Computed values

r2SCAN run on Co8Ge2B3 (Pmmn, #59) finished: unit cell volume (Z = 2) = 256.1 Å³
PBEsol run on MnFe2Ge3 (Cmmm, #65) finished: conventional cell volume (Z = 2) = 168.4 Å³
PBE+D3(BJ) run on SnCuO2 (P4mm, #99) finished: unit cell volume = 60.36 Å³, number of atoms in the cell = 4
r2SCAN+rVV10 run on Mg4TeSe3 (I-42m) finished: volume of the unit cell = 443.7 Å³, number of formula units Z = 2, volume per atom = 27.73 Å³
HSE12s run on LaLiSTe (R-3m) finished: conventional cell volume (hexagonal axes) = 664.5 Å³, number of atoms in the cell = 24
rVV10 run on NiCuC4N4 (Cmcm, #63) finished: volume of the conventional unit cell = 609.8 Å³, number of formula units Z = 4, volume per atom = 15.24 Å³
r2SCAN run on ScCuGe (R3m, #160) finished: cell volume V (hexagonal axes) = 743.4 Å³, number of formula units Z = 15, volume per atom = 16.52 Å³
MACE-MPA-0 (machine-learned potential) run on Sr2TiIrO6 (P4/mmm, #123) finished: unit cell volume (Z = 1) = 125.2 Å³
r2SCAN run on Ca2Ag3Au5P4 (Pm, #6) finished: cell volume (14 atoms) = 265.7 Å³
r2SCAN+U run on CoFe3Sb2(PO4)6 (R3) finished: unit cell volume (hexagonal axes, 108 atoms) = 1416 Å³, volume per atom = 13.11 Å³
PBE run on ScAlSb2 (P3m1, #156) finished: cell volume (Z = 1) = 133.0 Å³
PBEsol run on Sn3Ge5 (Pm, #6) finished: unit cell volume = 218.3 Å³, number of formula units Z = 1